1. Al16B6O37Si2 (No. 12): r²SCAN C44 109 GPa, C55 98.7 GPa, C66 102 GPa, C15 -5.2 GPa, C25 17.4 GPa, C35 8.9 GPa
2. L12 MnPd3 (No. 221): r²SCAN lowest Γ-point phonon frequency excluding acoustic modes (imaginary reported as negative) 140.5 cm^-1
3. BaCaBiAmO6 (P-1): r²SCAN energy above the convex hull 62 meV atom⁻¹, cohesive energy 5.08 eV per atom, ρ 7.62 g/cm3, SOC-corrected formation energy -2.515 eV per atom
4. Ge3Si2Sn (No. 119), -1% [001] uniaxial strain: r²SCAN V/N 23.4 A^3/atom
5. Na2InCl5 (Cmcm): r2SCAN+rVV10 shifted to the HSE06 gap refractive index along the a axis at 589 nm 1.67, refractive index at 589 nm for light polarized along b 1.68, RI at 589 nm (along c) 1.71
6. 4H-carborundum, Co_C, crystallographic site 2a located at 0, 0, 0.19: DD-RSH-CAM (remark: further charges may be stable) trap level E_t − E_v (+3/+2) 0.71 eV, trap depth E_c − E_t (+3/+2) 2.64 eV, trap level E_t − E_v (0/-1) 2.88 eV
7. Br2ClMgNa (No. 62): r²SCAN incompressibility 31 GPa
8. Hf3SiC (Cmcm): r²SCAN incompressibility 172 GPa
9. Co3Ga4Pt (No. 146), NSP calculation: SOGGA calculated bandgap 0.00 eV
10. Ni3RhAs8 (P2/m): r²SCAN rigidity modulus 70.8 GPa, elastic modulus (E) 180 GPa, transverse contraction ratio 0.27, ρ 7.31 g/cm3, bulk modulus of elasticity 129 GPa, elastic anisotropy index Aᵁ 1.3
11. P7Sr (No. 14): r²SCAN energy above the convex hull 0.0 meV atom⁻¹, cohesive energy 3.61 eV per atom, ρ 2.86 g/cm3
12. BiCuLi2 (No. 63): r²SCAN formation energy from the elements -0.31 eV per atom
13. Ag2Ge4Sr3 (No. 12): r²SCAN bare conduction-electron plasma energy E_p 2.99 eV, minimum unscreened plasma energy over polarizations 1.74 eV, position of the lowest plasmon resonance 12.26 eV, absorptance averaged over the solar spectrum in the opaque limit 56 %, visible light transmittance of a 10 nm film 34 %, hyperbolic spectral bandwidth Δ(ħω) 0.00 eV
14. Ge2Ru2Sm3 (No. 57): r²SCAN EFG V_zz (Ru) 15.8 ×10²¹ V/m², asymmetry parameter of the electric field gradient at Ru 0.47, abs(C_Q) for Ru 176 MHz, Ru NQR frequency ν_NQR (highest line) 50.8 MHz
15. BCoHO9P2Pb (No. 2): r2SCAN+U net magnetization 0.00 μ_B/atom
16. Co3NiRu4 (Im-3m): HSE06 (remark: doubtful) lowest Γ-point phonon frequency excluding acoustic modes (imaginary reported as negative) 69.63 cm^-1
17. Co2S4Zn (No. 227): r²SCAN Co–S nearest-neighbor distance 2.26 Å, Zn–S nearest-neighbor distance 2.32 Å
18. Al3N8Sc4Y (No. 160): WC calculated direct band gap 1.200 eV
19. cobaltite (cobalt arsenide sulfide): r²SCAN electronic dielectric constant 18.5, ε_ionic 4.02, RI 4.31, optical anisotropy Δn 0.023, normal-incidence reflectance below the band gap 0.388, α_e 8.77 Å³ per formula unit
20. Bi5Ge2O12 (No. 12): Meep, on r2SCAN wire-grid extinction ratio (ER) at λ = 365 nm 4.8 dB, WGP transmission T (λ = 365 nm) 88 %
21. C24H16Au2N8Pt (No. 2): r2SCAN+rVV10 ⟨q_Bader⟩(Pt) 0.85 e, ⟨q_Bader⟩(Au) 0.25 e, ⟨q_Bader⟩(C) 0.31 e, ⟨q_Bader⟩(N) -1.33 e, ⟨q_Bader⟩(H) 0.12 e
22. Mg (0001) with a Cr3Si (111) overlayer: r2SCAN+rVV10 work of separation W_sep 2.80 J m-2, closest atomic contact across the interface 2.72 Å, Φ(Cr3Si) − Φ(Mg) 0.291 eV
23. Co4Er3Ga4 (No. 217): r²SCAN ρ 8.97 g/cm3, decomposition energy (negative if stable) 80 meV atom⁻¹, DOS at E_F 0.64 per eV per atom
24. NaCeOsH6 (F-43m): r²SCAN magnitude of the spin contribution to the cerium magnetic moment in the presence of SOC 0.94 Bohr magnetons, net spin moment with SOC 0.99 μB per formula unit
25. ordered Mg0.2Hg0.8Se (No. 82): HSE06 calculated minimum direct band gap 0.59 eV
26. AuZn/Ge (110): r2SCAN with HSE06 band edges (remark: this method failed its lab check) n-type Schottky barrier 0.69 eV, p-type Schottky barrier -0.04 eV
27. AuCu I, -0.8% [001] uniaxial strain: revTPSS electronic density of states near the Fermi level (within about 0.2 eV) 0.285 states/eV per atom
28. aluminum orthotantalate (No. 109), N_O, 8b position, fractional coordinates 0, 0.19, 0.76: HSE06 (remark: further charges may be stable) trap level E_t − E_v (0/-1) 1.58 eV, trap depth E_c − E_t (0/-1) 2.70 eV
29. Na2MnThSe4 (P2/m): HSE06 calculated bandgap 1.99 eV
30. Ga2MgSe3Te (No. 1): r2SCAN+rVV10 V/N 26.8 A^3/atom
31. F4In2Mg(110) slab (No. 15), In termination above F, from the bulk band edges: HSE06 conduction band minimum below the vacuum level 2.40 eV
32. TiSnPt2S8 (C2/m): r²SCAN average electron effective mass 0.40 m₀